{"formula": "CsK2AsS4", "sg": "I-42m, No. 121", "xc": "r2SCAN+rVV10", "hole mass (in the ab plane) [m_e]": 5.6, "hole mass (along c) [m_e]": 5.0}